tetragonal InSe (I4/mmm), holes by HSE06 + spin-orbit coupling -> Seebeck coefficient at 300 K (doping 1e+18 per cm³) 136 μV/K, Seebeck coefficient at 300 K (doping 1e+19 per cm³) 223 μV/K, Seebeck coefficient at 300 K (doping 1e+20 per cm³) 85 μV/K, Seebeck coefficient at 300 K (doping 1e+21 per cm³) 34 μV/K
monoclinic Rb2UWSb2O12 (P2) by r2SCAN -> density 5.38 g/cm³, energy above competing phases 124 meV/atom, cohesive energy 5.15 eV/atom
BaCrMoTe4 (Pnma) by r2SCAN -> largest atomic moment 3.27 μB, magnetisation 0.00 T, lead of parallel spins over the best other order -6.1 meV per magnetic atom
orthorhombic SrSc2O4 (100) (Pnma), Sr termination above O by r2SCAN -> outer atoms move out from slab middle (Sr) -0.19 Å
orthorhombic TbErAg2Se4 (Cmm2), silver-on-terbium antisite defect, defect formation energy minimized over growth conditions by r2SCAN with HSE06 band edges -> formation energy with Fermi level in mid gap -0.19 eV
hexagonal VZn2 (P6/mmm) by PBEsol+DMFT at 600 K with a fixed double counting, paramagnetic -> paramagnet's gap by DMFT 0.0 eV, largest instantaneous local moment along one axis by DMFT 2.96 μB, paramagnet's largest lasting local moment along one axis by DMFT 2.44 μB
Li9BiSb2 (Immm) by HSE06 -> theoretical smallest direct gap 1.148 eV, hole mass (harmonic mean over directions) 0.256 m_e
monoclinic Sn2O3 (C2/m), sheet, 2-layer slab by r2SCAN+D3(BJ) (remark: doubtful) -> hole mass (harmonic mean over directions) 1.232 m_e
La3Mg4Ir4 (Immm) by r2SCAN -> nearest neighbours (Mg–Ir) 2.67 Å, nearest neighbours (La–Ir) 3.02 Å
tetragonal BeSnP2 (I-42d) by HSE06+D3 -> formation energy -0.29 eV/atom
SrCaCu2Si2 (P4mm) by r2SCAN -> resistivity times mean free path, ρλ (along c) 91.18 10⁻¹⁶ Ω m²
tetragonal MnFeI4 (P-42c) by r2SCAN+U+rVV10 -> formation energy -0.58 eV/atom
V3Si0.25Ga0.75 (Pm-3n), random alloy by r2SCAN -> mean nearest neighbour distances (V–Si) 2.62 Å, mean nearest neighbour distances (V–Ga) 2.68 Å
cubic NaPF6 (Fm-3m) by r2SCAN+rVV10 -> magnetic moment 0.00 μB/atom
hexagonal Ru3Rh (P63/mmc) by r2SCAN -> field gradient Vzz (Ru) 0.60 ×10²¹ V/m², field gradient's asymmetry (Ru) 0.51, quadrupole coupling size (Ru) 6.71 MHz, highest NQR line (Ru) 1.92 MHz, field gradient Vzz (Rh) -0.20 ×10²¹ V/m², field gradient's asymmetry (Rh) 0.00
LaAlO3 (Cmcm), Al vacancy, site 4c at 0 0.41 0.25 by r2SCAN with HSE06 band edges -> unpaired electrons (charge +3) 0.00, unpaired electrons (charge +2) 1, unpaired electrons (charge +1) 2, unpaired electrons (charge -2) 1, unpaired electrons (charge -3) 0.00
monoclinic Sn3O4 (P21/c), gallium on the tin site (3-fold site), sublattice concentration 1/12 by rev-vdW-DF2 (remark: doubtful: differences from other cells or methods may come from unequal k-meshes, smearings or other settings) -> largest spin moment on one atom 0.288 μB
ZrSi2-type HfGe2, temp. 600 K by r2SCAN (remark: metallic, and in good metals electrons carry most of the heat; by r2SCAN, their part is 28 W/(m K) at 300 K; the lattice part leaves out scattering by electrons, so may be too high) -> lattice thermal conductivity 5.9 W/(m K), isotopically pure lattice thermal conductivity 6.1 W/(m K), lattice thermal conductivity in 100 nm grains 4.6 W/(m K), lattice thermal diffusivity 2.6 mm²/s, isochoric heat capacity 2.30 MJ/(m³ K), heat capacity weighted anharmonic linewidth percent of frequency 1.6
Li2NdTmSe4 (P2/m) by r2SCAN -> hole mass (normal to the bc plane) 0.35 m_e, hole mass (along c) 1.9 m_e, hole mass (along b) 1.9 m_e
monoclinic Tl3Y2PuS6 (C2/m) by r2SCAN+rVV10 -> energy above hull 0.0 meV/atom, cohesive energy 4.82 eV/atom, density 6.50 g/cm³, formation energy with spin-orbit coupling -1.618 eV/atom
tetragonal Hf3Pt12Cu (P4/mmm) by r2SCAN -> permittivity at 633 nm (ε1) 9.6, permittivity at 633 nm (ε2) 37
orthorhombic Y2TeSe2 (Immm) by r2SCAN and r2SCAN+rVV10 -> electronic permittivity 6.83, ionic permittivity 7.57, refractive index 2.61, birefringence 0.212, reflectance below the gap 0.199, electronic polarisability 24.9 Å³ per formula unit
Sc2Zn3Ge (R-3m) by r2SCAN -> resistivity from phonons at 300 K (in the basal plane) 27.50 μΩ cm, resistivity from phonons at 300 K (along c) 25.87 μΩ cm, electron-phonon coupling constant λ 0.361, electrons' mean free path at 300 K 5.619 nm
hexagonal RaBe3O4 (P-62c) by r2SCAN -> formation energy -2.85 eV/atom
tetragonal WMnIr6 (P4/mmm) by r2SCAN + spin-orbit coupling -> orbital moments (spins along c, Mn) 0.100 μB, orbital moments (spins along [110], W) -0.010 μB, orbital moments (spins along [110], Mn) 0.065 μB
C15 PuCo2 (Fd-3m) by r2SCAN -> formation energy -0.04 eV/atom
OsTi on amorphous HfO2 by r2SCAN (remark: a learned potential made the glass; this method failed a lab check: effective work function on HfO₂) -> effective work function 3.683 eV
Ta1−xAux (x = 0.75) (Im-3m), random alloy by r2SCAN (remark: The cell didn't keep the structure that is given, since its atoms lie 0.41 Å (rms) from their sites and it was strained by 12%, so its values are those of a distorted form) -> volume 17.5 Å³/atom
hexagonal YFe (P63/mmc) by r2SCAN+rVV10 -> largest spin moment within a sphere 1.80 μB
cubic Ge3Sb4O12 (I-43d) by r2SCAN -> shear modulus 37.4 GPa, Young's modulus 83.6 GPa, Poisson ratio 0.12, density 5.07 g/cm³, hydrostatic bulk modulus 36.4 GPa, universal anisotropy index 0.03
trigonal ordered ZnTe0.8Se0.2 (10-10) (P3m1), Zn5Te5 termination above Zn5Te3Se2, from the bulk band edges by HSE06 -> surface electron affinity 4.07 eV
orthorhombic Sc5MgRu6 (Immm) by r2SCAN -> formation energy -0.43 eV/atom